First-principles data

CrSiAsO [Pmc21] by r2SCAN => ΔEf -0.9 eV/atom